| formula | space group | functional | result |
|---|---|---|---|
| Y2VAsO8 | I-4m2 | r2SCAN | unit cell volume 317.0 Å³; number of atoms in the cell 24 |
| ordered K0.5Li0.5O | Cmme | r2SCANh | unit cell volume 197.8 Å³; number of atoms in the cell 16 |
| NaLi6Pb8Cl24 (sodium lithium lead chloride) | C2 | HSEsol | unit cell volume (156 atoms) 4273 Å³; volume per atom 27.39 Å³ |
| Ni3As2 (nickel arsenide) | Ibam | r2SCAN | unit cell volume 264.0 Å³; number of atoms in the cell 20; volume per atom 13.20 Å³ |
| ordered Mg0.5Zn0.5O | C2/m | PET-MAD-S 1.6+D3(BJ) (machine-learned potential) | unit cell volume 300.0 Å³; number of atoms in the cell 32 |
| Cs3RbGd4Se8 (cesium rubidium gadolinium selenide) | R-3m | PBEsol | unit cell volume (hexagonal axes) 1514 Å³; number of formula units Z 3 |
| BeMgZn2S4 | P-42m | PET-OMat-S+D3(BJ) (machine-learned potential) | unit cell volume 148.7 Å³; number of formula units Z 1 |
| Lu3ThP4 (lutetium thorium phosphide) | Pm-3m | r2SCAN | unit cell volume (8 atoms) 179.2 Å³; volume per atom 22.40 Å³ |
| SnGe3S4 | P3m1 | LDA | unit cell volume 174.1 Å³; number of formula units Z 1 |
| CaAl2O(BO3)2 | R32 | r2SCAN | unit cell volume (hexagonal axes) 470.5 Å³; number of atoms in the cell 36 |
| Ni2ZrGe | Cmcm | r2SCAN | unit cell volume 227.8 Å³; number of atoms in the cell 16 |
| MgGa3 intermetallic | Pm-3m | r2SCAN | unit cell volume (Z = 1) 71.16 Å³ |
| Pb2IF3 | P4/nmm | r2SCAN+rVV10 | unit cell volume (12 atoms) 260.3 Å³ |
| Ba3Rh2WO9 (barium rhodium tungsten oxide) | P63/mmc | r2SCAN | unit cell volume (30 atoms) 407.7 Å³ |
| Al4Mo2O9 (aluminum molybdenum oxide) | P-3c1 | r2SCAN+U | unit cell volume 288.6 Å³; number of formula units Z 2 |
| In5Al2As5Sb2 | R3m | r2SCAN | unit cell volume (hexagonal axes, Z = 3) 1205 Å³ |